Calculated properties

BaSrRuO4 (I4mm) / r2SCAN meta-GGA / CIELAB lightness L* 51 / CIELAB a* -6 / CIE 1976 b* coordinate 2 / chroma in the CIE L*a*b* colour space 6
V3GaC2 (P6_3/mmc, No. 194) / GGA-PBEsol / E_form -0.60 eV/atom
C20H19NO4S (P1) / HSE06 hybrid DFT / calculated min. direct gap 3.38 eV / calculated Eg^SOC 3.36 eV
Cu3In3O8 (P21/c), at 300 K / r2SCAN meta-GGA / ω at 50% κph accumulation 55 cm⁻¹ / ω at 90% κph accumulation 138 cm⁻¹